{"formula": "Ga₂MnSi₃", "sg": "Cmmm", "xc": "DFT (r2SCAN)", "cell volume [Å³]": 2572, "number of atoms in the cell": 144, "volume per atom [Å³]": 17.86}